First-principles data

Co2RhAl3 (P4/mmm)
functional: MACE-MPA-0 (machine-learned potential)
cell volume: 73.51 Å³
number of atoms in the cell: 6
volume per atom: 12.25 Å³